{"formula": "rhombohedral Na4Rh3TcS8", "sg": "R-3m, No. 166", "xc": "r²SCAN", "unit cell volume (hexagonal axes) [Å³]": 855.4, "number of formula units Z": 3}
{"formula": "ZnY2SnN4", "sg": "I-42m", "xc": "rVV10", "unit cell volume [Å³]": 263.5, "number of atoms in the cell": 16}
{"formula": "tetragonal Pt3AgO", "sg": "P4/nmm, No. 129", "xc": "r²SCAN", "unit-cell volume (Z = 2) [Å³]": 149.1}
{"formula": "gray As", "sg": "R-3m", "xc": "PET-OMAD-S+D3(BJ) (machine-learned potential)", "unit cell volume (hexagonal axes, 6 atoms) [Å³]": 118.1, "volume per atom [Å³]": 19.69}
{"formula": "monoclinic BaCaGeS4", "sg": "P21/m, No. 11", "xc": "r²SCAN+D3(BJ)-ATM", "unit cell volume [Å³]": 352.8, "number of atoms in the cell": 14}
{"formula": "Fe2O3", "sg": "R-3c", "xc": "rigid-ion Morse (force field)", "volume of the unit cell (hexagonal axes) [Å³]": 285.1, "number of atoms in the cell": 30}
{"formula": "orthorhombic tridymite (silica)", "sg": "C2221, No. 20", "xc": "Tersoff (force field)", "cell volume (24 atoms) [Å³]": 376.9}
{"formula": "tetragonal strontium diazenide", "sg": "I4/mmm, No. 139", "xc": "r²SCAN", "cell volume [Å³]": 91.28, "number of atoms in the cell": 6, "volume per atom [Å³]": 15.21}
{"formula": "trigonal Ti2PtS3Se3", "sg": "P3m1, No. 156", "xc": "optB88-vdW", "unit-cell volume [Å³]": 193.6, "number of atoms in the cell": 9, "volume per atom [Å³]": 21.51}
{"formula": "BaSrSb", "sg": "I4/mmm", "xc": "r²SCAN+rVV10", "unit cell volume [Å³]": 483.0, "number of atoms in the cell": 12, "volume per atom [Å³]": 40.25}
{"formula": "tetragonal LaIrP", "sg": "I41md, No. 109", "xc": "r²SCAN", "unit-cell volume [Å³]": 247.8, "number of atoms in the cell": 12, "volume per atom [Å³]": 20.65}
{"formula": "cubic ScRu8Si7", "sg": "Pm-3m, No. 221", "xc": "revTPSS", "cell volume (16 atoms) [Å³]": 202.1}
{"formula": "monoclinic Nb4Ru5Pt", "sg": "C2/m, No. 12", "xc": "r²SCAN+rVV10", "volume of the unit cell (Z = 2) [Å³]": 307.9}
{"formula": "YBO3", "sg": "R-3c", "xc": "r²SCAN", "unit-cell volume (hexagonal axes, 30 atoms) [Å³]": 356.4, "volume per atom [Å³]": 11.88}
{"formula": "rhombohedral Cu12MgAl3S15Cl", "sg": "R3m, No. 160", "xc": "r²SCAN", "unit cell volume (hexagonal axes, 96 atoms) [Å³]": 1748}
{"formula": "tetragonal ordered Mg0.5Cd0.5Te", "sg": "P-4m2, No. 115", "xc": "PET-OMat-S (machine-learned potential)", "conventional cell volume [Å³]": 141.7, "number of atoms in the cell": 4}
{"formula": "rhombohedral nickel orthotellurate", "sg": "R3, No. 146", "xc": "CHGNet 0.3.0 (machine-learned potential)", "unit cell volume (hexagonal axes) [Å³]": 322.5, "number of atoms in the cell": 30}
{"formula": "tetragonal TiVSi", "sg": "P4/nmm, No. 129", "xc": "HSEsol", "volume of the unit cell (6 atoms) [Å³]": 83.25}
{"formula": "orthorhombic TaWGe2Si2", "sg": "Amm2, No. 38", "xc": "GGA-PBE", "conventional cell volume (12 atoms) [Å³]": 180.6, "volume per atom [Å³]": 15.05}
{"formula": "tetragonal CuGa3Sb2Se2", "sg": "P-4m2, No. 115", "xc": "r²SCAN0", "volume of the conventional unit cell [Å³]": 199.7, "number of formula units Z": 1}
{"formula": "orthorhombic TaNbAsP", "sg": "Imm2, No. 44", "xc": "PET-MAD-S 1.6 (machine-learned potential)", "volume of the conventional unit cell [Å³]": 133.2, "number of formula units Z": 2, "volume per atom [Å³]": 16.65}
{"formula": "hexagonal NbMoN2", "sg": "P-6m2, No. 187", "xc": "GGA-PBEsol", "unit cell volume [Å³]": 81.45, "number of formula units Z": 2, "volume per atom [Å³]": 10.18}
{"formula": "tetragonal Ga5PSb4", "sg": "I-4, No. 82", "xc": "PBEsol+D3", "cell volume V [Å³]": 530.9, "number of formula units Z": 2}
{"formula": "ScPdIn5", "sg": "P4/mmm", "xc": "r²SCAN+D3(BJ)-ATM", "unit-cell volume [Å³]": 154.1, "number of formula units Z": 1, "volume per atom [Å³]": 22.01}
{"formula": "La2Ni3RhGe4", "sg": "P-4m2", "xc": "r²SCAN", "unit cell volume [Å³]": 174.1, "number of formula units Z": 1}
{"formula": "monoclinic Pb5GeTe6", "sg": "C2/m, No. 12", "xc": "DFT-LDA", "conventional cell volume (24 atoms) [Å³]": 761.4, "volume per atom [Å³]": 31.72}
{"formula": "monoclinic magnesium phosphide", "sg": "C2/m, No. 12", "xc": "HSE", "unit cell volume (30 atoms) [Å³]": 595.5}
{"formula": "orthorhombic PtCo5Al6", "sg": "Cmmm, No. 65", "xc": "r²SCAN", "remark": "doubtful", "volume of the conventional unit cell (24 atoms) [Å³]": 286.3}
{"formula": "In5AlN6", "sg": "R3", "xc": "PBE0", "unit cell volume (hexagonal axes, Z = 3) [Å³]": 520.5, "volume per atom [Å³]": 14.46}
{"formula": "LiAlO2", "sg": "R3m", "xc": "rigid-ion Morse (force field)", "unit-cell volume (hexagonal axes, 12 atoms) [Å³]": 105.5}
{"formula": "L10 MnIr", "sg": "P4/mmm", "xc": "r²SCAN", "unit cell volume [Å³]": 27.10, "number of formula units Z": 1}
{"formula": "orthorhombic HfWO5", "sg": "Pmc21, No. 26", "xc": "GGA-PBEsol", "cell volume [Å³]": 268.2, "number of atoms in the cell": 14, "volume per atom [Å³]": 19.16}